Task: estimate the r2SCAN meta-GGA result for triclinic Fe2Al13 (P-1).
Answer: worst-axis ρ0λ 26.7 ×10⁻¹⁶ Ω m²

Task: estimate the r2SCAN meta-GGA result for tetragonal Sc4Mg3In (I4/mmm).
Answer: worst-axis ρ0λ 28.8 ×10⁻¹⁶ Ω m²